Calculated properties

When monoclinic Au₈InGa₂ intermetallic (C2/m) is calculated with DFT-r2SCAN, the formation energy relative to the convex hull is 29 meV atom⁻¹, the E_coh is 3.33 eV per atom, the N(E_F) is 0.23 per eV per atom, the bare Sommerfeld coefficient is 6.1 mJ/(mol K²), the crystal density is 15.23 g/cc and the DFT+SOC formation energy is -0.110 eV per atom. When SrMg6Sn6 (Immm) is calculated with DFT-r2SCAN, the formation energy relative to the convex hull is 119 meV atom⁻¹, the E_coh is 2.63 eV per atom, the N(E_F) is 0.45 per eV per atom, the bare Sommerfeld coefficient is 13.9 mJ/(mol K²), the crystal density is 4.79 g/cc and the DFT+SOC formation energy is -0.201 eV per atom. When C15 CuBe₂ is calculated with DFT-r2SCAN, the formation energy relative to the convex hull is 0.0 meV atom⁻¹, the E_coh is 3.98 eV per atom, the N(E_F) is 0.14 per eV per atom, the bare Sommerfeld coefficient is 1.02 mJ/(mol K²) and the crystal density is 5.11 g/cc. When orthorhombic calcium iridium silicide CaIrSi₂ (Cmcm) is calculated with DFT-r2SCAN, the formation energy relative to the convex hull is 75 meV atom⁻¹, the E_coh is 5.38 eV per atom, the N(E_F) is 0.33 per eV per atom, the bare Sommerfeld coefficient is 3.08 mJ/(mol K²), the crystal density is 6.57 g/cc and the DFT+SOC formation energy is -0.739 eV per atom. When tetragonal Fe₄PdAl₅ intermetallic (P4/mmm) is calculated with DFT-r2SCAN, the formation energy relative to the convex hull is 42 meV atom⁻¹, the E_coh is 4.41 eV per atom, the N(E_F) is 0.46 per eV per atom, the bare Sommerfeld coefficient is 10.8 mJ/(mol K²) and the crystal density is 6.08 g/cc. When cubic V₆PtSn intermetallic (Pm-3) is calculated with DFT-r2SCAN, the formation energy relative to the convex hull is 65 meV atom⁻¹, the E_coh is 4.89 eV per atom, the N(E_F) is 1.03 per eV per atom, the bare Sommerfeld coefficient is 19.36 mJ/(mol K²), the crystal density is 8.81 g/cc and the DFT+SOC formation energy is -0.276 eV per atom. When monoclinic La₂RuAgIn intermetallic (P2₁/m) is calculated with DFT-r2SCAN, the formation energy relative to the convex hull is 44 meV atom⁻¹, the E_coh is 4.28 eV per atom, the N(E_F) is 0.59 per eV per atom, the bare Sommerfeld coefficient is 6.95 mJ/(mol K²) and the crystal density is 7.63 g/cc. When tetragonal Sc₇Mg intermetallic (I4mm) is calculated with DFT-r2SCAN, the formation energy relative to the convex hull is 79 meV atom⁻¹, the E_coh is 3.67 eV per atom, the N(E_F) is 0.96 per eV per atom, the bare Sommerfeld coefficient is 18.16 mJ/(mol K²) and the crystal density is 2.82 g/cc. When Au4Zn3 (R-3m) is calculated with DFT-r2SCAN, the formation energy relative to the convex hull is 42 meV atom⁻¹, the E_coh is 2.75 eV per atom, the N(E_F) is 0.27 per eV per atom, the bare Sommerfeld coefficient is 4.55 mJ/(mol K²), the crystal density is 13.87 g/cc and the DFT+SOC formation energy is -0.168 eV per atom. When monoclinic Ba₂Sr₅Ca₂ intermetallic (C2/m) is calculated with DFT-r2SCAN, the formation energy relative to the convex hull is 61 meV atom⁻¹, the E_coh is 1.86 eV per atom, the N(E_F) is 0.96 per eV per atom, the bare Sommerfeld coefficient is 20.43 mJ/(mol K²) and the crystal density is 2.59 g/cc. We ran DFT-r2SCAN on SrPt3Si (C2/m) and found that its formation energy relative to the convex hull is 77 meV atom⁻¹, its E_coh is 5.57 eV per atom, its N(E_F) is 0.38 per eV per atom, its bare Sommerfeld coefficient is 4.40 mJ/(mol K²), its crystal density is 12.63 g/cc and its DFT+SOC formation energy is -0.828 eV per atom. We ran DFT-r2SCAN on tetragonal Y₂Pd₅Cu₂Zn intermetallic (P4/mbm) and found that its formation energy relative to the convex hull is 51 meV atom⁻¹, its E_coh is 4.44 eV per atom, its N(E_F) is 0.36 per eV per atom, its bare Sommerfeld coefficient is 8.5 mJ/(mol K²) and its crystal density is 9.06 g/cc.